Simulation summary

crystal, system, theory, remark, substitution energy [eV]
hcp magnesium, "point defect Pb_Mg, 1 in 36", r2SCAN+D3(BJ), doubtful: it includes the strain energy of another functional's geometry, -0.2